DFT results

| crystal | space group | functional | r2SCAN superconducting transition temperature from isotropic Eliashberg theory [K] |
|---|---|---|---|
| intermetallic NbPt6Ga | No. 123 | isotropic Eliashberg theory in r2SCAN | 0.0 |
| thallium barium copper selenide TlBaCu4Se4 | No. 65 | isotropic Eliashberg theory in r2SCAN | 0.0 |